DFT results

1. RaFeO3 in R-3m: r2SCAN+U volume of the unit cell (hexagonal axes, 45 atoms) 633.6 Å³
2. Li2CdSnSi2 in R3m: MACE-MPA-0 (machine-learned potential) cell volume V (hexagonal axes, 18 atoms) 367.3 Å³, volume per atom 20.41 Å³
3. ZnPS3 in R-3: r2SCAN+D3(BJ) unit cell volume (hexagonal axes, Z = 6) 586.9 Å³
4. Ta2Co5Ir in P4/mmm: r2SCAN cell volume (Z = 1) 99.84 Å³
5. NaScTi2O6 in P21/m: r2SCAN volume of the unit cell (20 atoms) 207.6 Å³
6. ordered PbSe0.5Te0.5 in R-3m: PBE cell volume V (hexagonal axes, 12 atoms) 391.2 Å³
7. cristobalite-type germania in P41212: WC unit cell volume (Z = 4) 179.4 Å³
8. HfZrCo2Zn in Imm2: OFR2 unit cell volume 151.2 Å³, number of atoms in the cell 10
9. AlYLu2O6 in R32: PET-OMat-S (machine-learned potential) unit cell volume (hexagonal axes) 404.5 Å³, number of formula units Z 3
10. InGa2AlO6 in Cm: r2SCAN unit-cell volume 220.8 Å³, number of formula units Z 2
11. MgCdIn4S8 in F-43m: r2SCAN unit cell volume 1282 Å³, number of formula units Z 4, volume per atom 22.89 Å³
12. Li2AgVS3Se in Cm: LDA cell volume (Z = 2) 387.4 Å³
13. ScZr2B4C in R-3m: r2SCAN unit-cell volume (hexagonal axes) 262.6 Å³, number of formula units Z 3
14. BPS4 in I222: PBE+D3(BJ) volume of the conventional unit cell (12 atoms) 253.8 Å³
15. CsCl-type ScPt: PBE unit cell volume (2 atoms) 35.99 Å³
16. VRh8 in I4/mmm: r2SCAN volume of the conventional unit cell (18 atoms) 244.9 Å³
17. Sc5NiSi4 in C2/c: PBE cell volume V 724.4 Å³, number of atoms in the cell 40, volume per atom 18.11 Å³
18. Y2ScC in C2/c: PBEsol (remark: doubtful: it relaxed to a cell whose proportions differ from the given one's by over 8%) volume of the conventional unit cell (16 atoms) 361.6 Å³, volume per atom 22.60 Å³
19. magnesium orthogermanate (Mg2GeO4) in Imma: r2SCAN conventional cell volume 573.4 Å³, number of formula units Z 8
20. NbNi2Si2 in I4/mmm: HSE06 unit cell volume 126.3 Å³, number of formula units Z 2
21. BaPdAs in P-6m2: r2SCAN unit cell volume 78.65 Å³, number of atoms in the cell 3
22. InTe in C2/m: r2SCAN+rVV10 cell volume (Z = 4) 257.7 Å³
23. calcite-type indium borate in R-3c: LDA conventional cell volume (hexagonal axes) 304.0 Å³, number of atoms in the cell 30, volume per atom 10.13 Å³
24. FeAl in Pm-3m: CHGNet 0.3.0 (machine-learned potential) conventional cell volume (2 atoms) 23.65 Å³